First-principles data

Hf4TiRh5 in P4/mmm
functional: r2SCAN
E above hull: 80 meV/atom
cohesive energy (E_coh): 6.58 eV atom⁻¹
total density of states (TDOS) at E_F: 0.88 per eV per atom
γ_bare: 20.8 mJ/(mol K²)
density: 12.67 g/cm3
E_form (SOC): -0.854 eV atom⁻¹

Eu3Ga4Ge6 in #12
functional: r2SCAN
E above hull: 0.0 meV/atom
cohesive energy (E_coh): 3.68 eV atom⁻¹
total density of states (TDOS) at E_F: 0.21 per eV per atom
γ_bare: 6.4 mJ/(mol K²)
density: 6.85 g/cm3

Mn2Fe in #8
functional: r2SCAN
E above hull: 51 meV/atom
cohesive energy (E_coh): 3.66 eV atom⁻¹
total density of states (TDOS) at E_F: 0.55 per eV per atom
γ_bare: 3.87 mJ/(mol K²)
density: 7.08 g/cm3

Ga8Al3 in #12
functional: r2SCAN
E above hull: 126 meV/atom
cohesive energy (E_coh): 2.92 eV atom⁻¹
total density of states (TDOS) at E_F: 0.37 per eV per atom
γ_bare: 9.6 mJ/(mol K²)
density: 5.64 g/cm3